ZnTeO4 (P2/c) by DFT-r2SCAN => S_vib(50 K) 6.0 J/(mol K), S_vib(100 K) 25.8 J/(mol K), S_vib(200 K) 70.8 J/(mol K), S_vib(298 K) 109.8 J/(mol K), S_vib(600 K) 198.0 J/(mol K), S_vib(1000 K) 270.6 J/(mol K)
Mg4Se3S (Pm-3m) by DFT-r2SCAN => S_vib(50 K) 18.4 J/(mol K), S_vib(100 K) 75.2 J/(mol K), S_vib(200 K) 179.2 J/(mol K), S_vib(298 K) 251.2 J/(mol K), S_vib(600 K) 385.6 J/(mol K), S_vib(1000 K) 486.4 J/(mol K)
K3BP2 (C2/c) by r²SCAN+rVV10 => S_vib(50 K) 30.6 J/(mol K), S_vib(100 K) 84.6 J/(mol K), S_vib(200 K) 160.8 J/(mol K), S_vib(298 K) 211.8 J/(mol K), S_vib(600 K) 308.4 J/(mol K), S_vib(1000 K) 382.8 J/(mol K)
BaCrAsO6 (P312) by r²SCAN+U => S_vib(50 K) 16.2 J/(mol K), S_vib(100 K) 49.5 J/(mol K), S_vib(200 K) 114.3 J/(mol K), S_vib(298 K) 171.9 J/(mol K), S_vib(600 K) 303.3 J/(mol K), S_vib(1000 K) 411.3 J/(mol K)
RbC4O2N2H3S (C2/m) by DFT-r2SCAN => S_vib(50 K) 32 J/(mol K), S_vib(100 K) 78 J/(mol K), S_vib(200 K) 147 J/(mol K), S_vib(298 K) 202 J/(mol K), S_vib(600 K) 334 J/(mol K), S_vib(1000 K) 462 J/(mol K)
ScPdGe (P-62m) by DFT-r2SCAN => S_vib(50 K) 10.2 J/(mol K), S_vib(100 K) 34.2 J/(mol K), S_vib(200 K) 74.7 J/(mol K), S_vib(298 K) 102.0 J/(mol K), S_vib(600 K) 153.0 J/(mol K), S_vib(1000 K) 190.8 J/(mol K)
CdCl2-type NiI2 by r²SCAN+U+rVV10 => S_vib(50 K) 21.6 J/(mol K), S_vib(100 K) 55.8 J/(mol K), S_vib(200 K) 101.7 J/(mol K), S_vib(298 K) 130.5 J/(mol K), S_vib(600 K) 182.1 J/(mol K), S_vib(1000 K) 219.9 J/(mol K) [lab value: standard entropy 138.7 J/(mol K) (298 K)]
CaGeSeO6 (P312) by DFT-r2SCAN => S_vib(50 K) 6.3 J/(mol K), S_vib(100 K) 27.9 J/(mol K), S_vib(200 K) 83.7 J/(mol K), S_vib(298 K) 138.6 J/(mol K), S_vib(600 K) 266.4 J/(mol K), S_vib(1000 K) 373.5 J/(mol K)
MgSnTeO6 (P321) by DFT-r2SCAN => S_vib(50 K) 6.3 J/(mol K), S_vib(100 K) 28.8 J/(mol K), S_vib(200 K) 88.2 J/(mol K), S_vib(298 K) 144.9 J/(mol K), S_vib(600 K) 274.5 J/(mol K), S_vib(1000 K) 382.5 J/(mol K)
LuBiO3 (Pnma) by DFT-r2SCAN => S_vib(50 K) 15.0 J/(mol K), S_vib(100 K) 43.5 J/(mol K), S_vib(200 K) 94.5 J/(mol K), S_vib(298 K) 134.0 J/(mol K), S_vib(600 K) 213.5 J/(mol K), S_vib(1000 K) 275.5 J/(mol K)
SnV3O8 (P1) by r²SCAN+U => S_vib(50 K) 6 J/(mol K), S_vib(100 K) 31 J/(mol K), S_vib(200 K) 108 J/(mol K), S_vib(298 K) 185 J/(mol K), S_vib(600 K) 360 J/(mol K), S_vib(1000 K) 505 J/(mol K)
CsAgTeS3 (P21/c) by r²SCAN+rVV10 => S_vib(50 K) 50.4 J/(mol K), S_vib(100 K) 109.8 J/(mol K), S_vib(200 K) 192.0 J/(mol K), S_vib(298 K) 247.2 J/(mol K), S_vib(600 K) 348.0 J/(mol K), S_vib(1000 K) 424.2 J/(mol K)
MnCr2Se3S (Cm) by DFT-r2SCAN => S_vib(50 K) 16.8 J/(mol K), S_vib(100 K) 65.1 J/(mol K), S_vib(200 K) 154.0 J/(mol K), S_vib(298 K) 216.3 J/(mol K), S_vib(600 K) 333.2 J/(mol K), S_vib(1000 K) 421.4 J/(mol K)
Sr2Ti2As2OF2 (I4/mmm) by DFT-r2SCAN => S_vib(50 K) 19.8 J/(mol K), S_vib(100 K) 76.5 J/(mol K), S_vib(200 K) 182.7 J/(mol K), S_vib(298 K) 259.2 J/(mol K), S_vib(600 K) 407.7 J/(mol K), S_vib(1000 K) 520.2 J/(mol K)
Ti(H2PO4)(PO4) (P21/c) by r²SCAN+rVV10 => S_vib(50 K) 13 J/(mol K), S_vib(100 K) 47 J/(mol K), S_vib(200 K) 120 J/(mol K), S_vib(298 K) 186 J/(mol K), S_vib(600 K) 344 J/(mol K), S_vib(1000 K) 485 J/(mol K)
Sr6YFe(BO3)6 (R-3) by r²SCAN+U => S_vib(50 K) 38 J/(mol K), S_vib(100 K) 160 J/(mol K), S_vib(200 K) 403 J/(mol K), S_vib(298 K) 598 J/(mol K), S_vib(600 K) 1034 J/(mol K), S_vib(1000 K) 1405 J/(mol K)
PbSe (Cm) by r²SCAN+rVV10 => S_vib(50 K) 23.8 J/(mol K), S_vib(100 K) 49.4 J/(mol K), S_vib(200 K) 81.0 J/(mol K), S_vib(298 K) 100.2 J/(mol K), S_vib(600 K) 134.8 J/(mol K), S_vib(1000 K) 160.2 J/(mol K) [lab value: PbSe (Fm-3m): standard entropy 102.5 J/(mol K) (298 K)]
ZnSeO3 (Pbca) by DFT-r2SCAN => S_vib(50 K) 10.0 J/(mol K), S_vib(100 K) 32.5 J/(mol K), S_vib(200 K) 76.0 J/(mol K), S_vib(298 K) 110.5 J/(mol K), S_vib(600 K) 185.5 J/(mol K), S_vib(1000 K) 246.0 J/(mol K) [lab value: ZnSeO3 (phase not stated): standard entropy 23.5 cal/(mol K) (298 K)]
Ra3TiS5 (I4/mcm) by r²SCAN+rVV10 => S_vib(50 K) 60.3 J/(mol K), S_vib(100 K) 145.8 J/(mol K), S_vib(200 K) 266.4 J/(mol K), S_vib(298 K) 347.4 J/(mol K), S_vib(600 K) 497.7 J/(mol K), S_vib(1000 K) 611.1 J/(mol K)
ordered In1.5Al0.5O3 (R-3) by DFT-r2SCAN => S_vib(50 K) 4.5 J/(mol K), S_vib(100 K) 19.5 J/(mol K), S_vib(200 K) 56.5 J/(mol K), S_vib(298 K) 90.0 J/(mol K), S_vib(600 K) 165.0 J/(mol K), S_vib(1000 K) 225.5 J/(mol K)
γ-CuTi-type ZrAg by DFT-r2SCAN => S_vib(50 K) 8.8 J/(mol K), S_vib(100 K) 28.2 J/(mol K), S_vib(200 K) 57.4 J/(mol K), S_vib(298 K) 76.2 J/(mol K), S_vib(600 K) 110.4 J/(mol K), S_vib(1000 K) 135.6 J/(mol K)
phoenicochroite (Pb2CrO5) by DFT-r2SCAN => S_vib(50 K) 41.6 J/(mol K), S_vib(100 K) 95.2 J/(mol K), S_vib(200 K) 176.0 J/(mol K), S_vib(298 K) 234.4 J/(mol K), S_vib(600 K) 355.2 J/(mol K), S_vib(1000 K) 452.0 J/(mol K)
LuY15O24 (C2) by DFT-r2SCAN => S_vib(50 K) 36 J/(mol K), S_vib(100 K) 168 J/(mol K), S_vib(200 K) 504 J/(mol K), S_vib(298 K) 796 J/(mol K), S_vib(600 K) 1416 J/(mol K), S_vib(1000 K) 1904 J/(mol K)
Ba2HI2F (P-4m2) by r²SCAN+rVV10 => S_vib(50 K) 43.2 J/(mol K), S_vib(100 K) 102.6 J/(mol K), S_vib(200 K) 179.4 J/(mol K), S_vib(298 K) 229.2 J/(mol K), S_vib(600 K) 325.2 J/(mol K), S_vib(1000 K) 399.6 J/(mol K)
Nd2CoMnO6 (P21/c) by r²SCAN+U => S_vib(50 K) 12 J/(mol K), S_vib(100 K) 47 J/(mol K), S_vib(200 K) 129 J/(mol K), S_vib(298 K) 200 J/(mol K), S_vib(600 K) 353 J/(mol K), S_vib(1000 K) 476 J/(mol K)
IrSb2 (P21/c) by DFT-r2SCAN => S_vib(50 K) 9.6 J/(mol K), S_vib(100 K) 35.1 J/(mol K), S_vib(200 K) 77.1 J/(mol K), S_vib(298 K) 104.7 J/(mol K), S_vib(600 K) 155.7 J/(mol K), S_vib(1000 K) 193.8 J/(mol K)
Ca2NiMnO6 (P312) by r²SCAN+U => S_vib(50 K) 7 J/(mol K), S_vib(100 K) 32 J/(mol K), S_vib(200 K) 100 J/(mol K), S_vib(298 K) 165 J/(mol K), S_vib(600 K) 312 J/(mol K), S_vib(1000 K) 433 J/(mol K)
sanguite (KCuCl3) (P21/c) by DFT-r2SCAN => S_vib(50 K) 29.0 J/(mol K), S_vib(100 K) 75.5 J/(mol K), S_vib(200 K) 145.0 J/(mol K), S_vib(298 K) 191.0 J/(mol K), S_vib(600 K) 276.0 J/(mol K), S_vib(1000 K) 339.0 J/(mol K)
MgFeF5 (P21/c) by r²SCAN+U => S_vib(50 K) 9.8 J/(mol K), S_vib(100 K) 39.2 J/(mol K), S_vib(200 K) 103.6 J/(mol K), S_vib(298 K) 156.1 J/(mol K), S_vib(600 K) 266.0 J/(mol K), S_vib(1000 K) 352.1 J/(mol K)
Sr2Ni(BO3)2 (C2/m) by r²SCAN+U => S_vib(50 K) 11 J/(mol K), S_vib(100 K) 50 J/(mol K), S_vib(200 K) 133 J/(mol K), S_vib(298 K) 201 J/(mol K), S_vib(600 K) 352 J/(mol K), S_vib(1000 K) 480 J/(mol K)
Rb2Na4Co2O5 (P42/mnm) by r²SCAN+U => S_vib(50 K) 52 J/(mol K), S_vib(100 K) 140 J/(mol K), S_vib(200 K) 291 J/(mol K), S_vib(298 K) 399 J/(mol K), S_vib(600 K) 610 J/(mol K), S_vib(1000 K) 771 J/(mol K)
GeSe2 (Ibam) by r²SCAN+rVV10 => S_vib(50 K) 23.4 J/(mol K), S_vib(100 K) 50.4 J/(mol K), S_vib(200 K) 90.3 J/(mol K), S_vib(298 K) 117.6 J/(mol K), S_vib(600 K) 168.0 J/(mol K), S_vib(1000 K) 205.8 J/(mol K) [lab value: GeSe2 (phase not stated): standard entropy 112.6 J/(mol K) (298.15 K)]